When Ga_Zr in K2NiF4-type Ba2ZrO4 is calculated with r2SCAN, against HSE06's band edges, the defect's acceptor level, above the valence-band top is 0.92 eV and the defect's deepest level, from the nearer band edge is 0.92 eV.
When sodium hexahydroxogermanate(IV) (space group R-3) is calculated with hybrid DFT (HSE06), the calculated least direct gap is 6.27 eV and the calculated band gap with spin-orbit coupling is 6.26 eV.
When YPd3Au3 (space group R-3) is calculated with DFT (r2SCAN), the field gradient Vzz (Y) is 1.45 ×10²¹ V/m², the field gradient's asymmetry (Y) is 0.00, the field gradient Vzz (Pd) is 4.30 ×10²¹ V/m², the field gradient's asymmetry (Pd) is 0.91, the quadrupole coupling size (Pd) is 68.7 MHz and the highest NQR line (Pd) is 18.4 MHz.
We ran DFT (r2SCAN) on Ba2MgPt3Ga4 (space group P-4m2) and found that its quadrupole coupling size (Mg) is 0.772 MHz and its highest NQR line (Mg) is 0.232 MHz.
When La2Ni3Ga (space group P-6m2) is calculated with SevenNet-l3i5 (machine-learned potential), the bulk modulus is 84 GPa.
When MgHgBeS3 (space group P3m1) is calculated with PET-MAD-S 1.6+D3(BJ) (machine-learned potential), the elastic constant C44 is 15.99 GPa, the Poisson's ratio (Hill average) is 0.354, the longitudinal speed of sound in a polycrystal is 4.577 km/s, the transverse speed of sound in a polycrystal is 2.173 km/s and the elastic Debye temperature is 266.0 K.
When MnGaSn (space group I4/mmm) is calculated with DFT (r2SCAN), the net moment is 0.00 μB/atom.
When Va_S in Ag2MgSiS4 (space group I-4) is calculated with hybrid DFT (HSE06), the transition level above valence band (+2/0) is 0.84 eV, the transition level below conduction band (+2/0) is 2.09 eV, the transition level above valence band (0/-1) is 2.64 eV and the transition level below conduction band (0/-1) is 0.29 eV.
We ran hybrid DFT (HSE06) on the Cu_i-S_O associate in monoclinic hafnium(IV) oxide (remark: S_O–Cu_i(+7) may not be converged; S_O–Cu_i(+6) may not be converged; the host may rearrange around S_O–Cu_i(+7); a level of S_O–Cu_i may be missing) and found that its transition level above valence band (+7/+6) is 0.64 eV and its transition level below conduction band (+7/+6) is 5.04 eV.
When TlPt2Se3 (space group P-3m1) (T = 600 K) is calculated with DFT (r2SCAN), the cubic forces at classical thermal displacements percent of harmonic is 24, the four phonon percent of heat carrying phonons scattering is 20 and the tunnelling percent of conductivity is 10.
When H_i in Ag2SnTeSe2 (space group Cmc2_1) is calculated with hybrid DFT (HSE06), the transition level above valence band (+1/0) is 0.75 eV and the transition level below conduction band (+1/0) is 0.00 eV.
We ran r2SCAN shifted to the HSE06 gap on ordered Ba0.5Sr1.5Si (space group Pmc2_1) and found that its calculated onset above band gap is 0.03 eV, its onset of direct absorption at 10 per μm is 1.49 eV, its direct absorption at 589 nm is 51 per μm and its efficiency of an ideal solar cell 0.5 μm thick by direct absorption is 15.7 %.
We ran DFT (r2SCAN) on AgHgZnInS4 (space group I-4) and found that its volume is 23.5 Å³/atom.
We ran MGGAC on KScSe2 (space group P3m1) (remark: doubtful) and found that its mean electron mass is 1.06 m_e.
Experiment gives Mo (bcc, Im-3m) a mean surface energy of 2.2 J/m². When the (310) surface plane of bcc molybdenum is calculated with DFT (r2SCAN), the surface energy is 3.36 J/m2.
We ran r2SCAN+rVV10 on C18H9Cl3N6O3 (space group P-1) and found that its energy above hull is 356 meV/atom, its cohesive energy is 5.22 eV/atom and its density is 1.67 g/cm³.
In experiments on MoSi2 (I4/mmm), the thermal conductivity is 48.7 W/(m K) (293 K). We ran DFT (r2SCAN) on β-MoSi2 (space group P6222) (at 300 K) and found that its lattice thermal conductivity is 19 W/(m K), its isotopically pure lattice thermal conductivity is 21 W/(m K), its lattice thermal conductivity in 100 nm grains is 12 W/(m K), its lattice thermal diffusivity is 7.3 mm²/s, its isochoric heat capacity is 2.63 MJ/(m³ K) and its heat capacity weighted anharmonic linewidth percent of frequency is 0.44.
When Fe5Ni6Ge (space group Immm) is calculated with DFT (r2SCAN), the site moments (Ge) is -0.03 μB.
We ran DFT (r2SCAN) on La2Ag3Sn2 (space group C2/m) and found that its elastic constant (C46) is -8.5 GPa.
We ran DFT (r2SCAN) on barium zinc germanate (space group P6_3) and found that its bulk over shear modulus is 2.60, its longitudinal sound speed is 4.80 km/s, its transverse sound speed is 2.42 km/s, its mean sound speed is 2.71 km/s, its Debye temperature is 321 K and its minimum lattice thermal conductivity is 0.85 W/(m K).
When KHSeO3 (space group P-1) (at 300 K) is calculated with DFT (r2SCAN), the median free path (heat carriers) is 6.1 nm, the median speed (heat carriers) is 2.0 km/s and the median lifetime (heat carriers) is 2.9 ps.
When Fr3Pb2F7 (space group I4/mmm) is calculated with DFT (r2SCAN), the electrons per atom (filled shells, Pb 6s) is 1.9, the band centre from the valence band top (filled shells, Pb 6s) is -5.59 eV, the electrons per atom (filled shells, Pb 6p) is 0.7, the band centre from the valence band top (filled shells, Pb 6p) is -4.59 eV, the electrons per atom (filled shells, F 2p) is 5.7 and the band centre from the valence band top (filled shells, F 2p) is -3.52 eV.
We ran r2SCAN+SOC on Ti3TaTl2C2 (space group P3m1) (external pressure of 4.5 GPa) and found that its density of states within about 0.2 eV of the Fermi level is 0.323 states/eV per atom.
When nickel metasilicate (space group C2/c) is calculated with r2SCAN+U, the rms displacement at 298 K (O, a) is 0.082 Å, the rms displacement at 298 K (O, b) is 0.092 Å and the rms displacement at 298 K (O, c) is 0.080 Å.